Simulation summary

Calculations on ScCrI6 (P-31m) with r2SCAN with spin–orbit coupling yield a Cr orbital moment for magnetization along the c axis of 0.067 μB. With r2SCAN with spin–orbit coupling, we obtain for Ti2Au2In (P4/mbm) a Ti orbital moment for magnetization along the c axis of -0.010 μB. Calculations on FePtAl (Cmcm) with r2SCAN with spin–orbit coupling yield an orbital magnetic moment of platinum with spins along the b axis of 0.017 μB, an orbital magnetic moment of aluminum with spins along the b axis of 0.001 μB and a platinum orbital moment m_orb for S ∥ a of 0.025 μB. With r2SCAN with spin–orbit coupling, we obtain for MnCr2TeO8 (Cmmm) an orbital magnetic moment of chromium with spins along the b axis of -0.026 μB and a Cr orbital moment for magnetization along the c axis of -0.031 μB.